Calculated properties

We ran r2SCAN+U on Mn₃ReO₆ (P1, triclinic) and found that its nearest-neighbour Re–O distance is 1.86 Å and its nearest-neighbour Mn–O distance is 2.06 Å.